Simulation summary

r2SCAN run on MgO3Si (P-1) finished: density ρ = 3.53 g/cm3, cohesive energy = 5.92 eV atom⁻¹ [experiment: MgO3Si (enstatite, Pbca): density = 3190 kg/m³, or 3.19 g/cm³]
r2SCAN run on C15 Co2Nb finished: shortest Co–Co distance = 2.40 Å, first-neighbor distance r(Nb–Co) = 2.81 Å
r2SCAN+rVV10 run on Cs3LaNp2Se6 (C2/m) finished: formation energy = -1.90 eV atom⁻¹
r2SCAN run on CrMo4Ta3 (P4/mmm) finished: reflectivity at 450 nm = 55 %, reflectivity at 550 nm = 60 %, reflectivity at 633 nm = 61 %, reflectivity at 650 nm = 61 %